Calculated properties

Calculations on TaReSi [Ima2] with PET-MAD-S 1.6 (machine-learned potential) yield a volume of the conventional unit cell (Z = 12) of 532.9 Å³.
Calculations on HgTe₂Zn [P3m1] with SevenNet-l3i5 (machine-learned potential) yield a cell volume (4 atoms) of 132.6 Å³.
With BEEF-vdW, we obtain for O₃Sn₂Zn [C2/m] a volume of the unit cell of 434.8 Å³, a number of formula units Z of 4 and a volume per atom of 18.12 Å³.
Calculations on BaO₆Sr₅ [C2/m] with DFT-r2SCAN yield a unit cell volume (Z = 2) of 428.4 Å³.
Calculations on Ag3Sb [Pmmn] with DFT-PBE yield a unit-cell volume of 159.2 Å³ and a number of formula units Z of 2.
With SevenNet-0+D3(BJ) (machine-learned potential), we obtain for Al3As2Sb [P3m1] a conventional cell volume of 296.9 Å³ and a number of formula units Z of 2.
Calculations on wurtzite InN [P6₃mc] with PBE+D3 yield a unit cell volume of 64.98 Å³ and a number of formula units Z of 2.
With DFT-r2SCAN, we obtain for Au₂GeTe₄Zn [I4̄] a unit cell volume of 477.9 Å³ and a number of atoms in the cell of 16.
Calculations on AgFe [R3̄m] with DFT-PBE yield a volume of the unit cell (hexagonal axes) of 90.52 Å³, a number of atoms in the cell of 6 and a volume per atom of 15.09 Å³.
With r2SCAN+U+rVV10, we obtain for CoHfO₆Sn [P1̄] a volume of the unit cell of 412.6 Å³ and a number of atoms in the cell of 36.
With DFT-r2SCAN, we obtain for Hg₂PbTe₃ [P3̄m1] a unit cell volume (6 atoms) of 181.5 Å³.
With DFT-r2SCAN, we obtain for Pt2CuB [P-3m1] a cell volume (Z = 1) of 52.58 Å³ and a volume per atom of 13.14 Å³.
With DFT-PBEsol, we obtain for Nb3MoO8 [Cmmm] (remark: doubtful) a volume of the unit cell of 275.1 Å³ and a number of atoms in the cell of 24.
With DFT-PBE, we obtain for Cl₅CoCs₃ [I4/mcm] a volume of the unit cell (Z = 4) of 1311 Å³.
With DFT-r2SCAN, we obtain for ErZn₂ [Imma] a unit cell volume (12 atoms) of 228.6 Å³ and a volume per atom of 19.05 Å³.
With EAM (force field), we obtain for Ni₄Ta₃ [I4/mmm] (remark: doubtful: it relaxed to a cell whose proportions differ from the given one's by over 8%) a unit-cell volume of 189.5 Å³, a number of formula units Z of 2 and a volume per atom of 13.54 Å³.
With DFT-r2SCAN, we obtain for MoPd₄Pt₄ [I4/mmm] a unit cell volume (18 atoms) of 270.0 Å³ and a volume per atom of 15.00 Å³.
With r2SCAN+D3(BJ)-ATM, we obtain for Nb₂Zn [I4/mcm] a unit cell volume (Z = 4) of 198.9 Å³.
With r2SCAN+rVV10, we obtain for InS₃Sc [P2₁/m] a unit cell volume of 224.3 Å³ and a number of formula units Z of 2.
Calculations on AlW [P4/nmm] with DFT-r2SCAN yield a unit cell volume of 61.36 Å³, a number of formula units Z of 2 and a volume per atom of 15.34 Å³.
Calculations on Ca₃Lu₂P₄ [C2/m] with r2SCAN+rVV10 yield a unit cell volume (Z = 2) of 469.1 Å³ and a volume per atom of 26.06 Å³.
With r2SCAN+D3(BJ), we obtain for Ti2RuCu [P4/mmm] a cell volume V of 56.31 Å³ and a number of formula units Z of 1.
Calculations on H₃Pr [C2/m] with DFT-PBEsol yield a unit cell volume of 565.0 Å³ and a number of formula units Z of 14.
Calculations on BeCdSi2P4 [I-4] with DFT-r2SCAN yield a cell volume V of 302.4 Å³ and a number of formula units Z of 2.